First-principles data

Mn4Rh2As3 (space group Amm2) by r²SCAN + spin-orbit coupling → magnetization due to electron spin 0.73 T
Fe5Pb (space group P-3m1) by SCAN (remark: doubtful: it includes the strain energy of another functional's geometry) → formation energy 0.19 eV per atom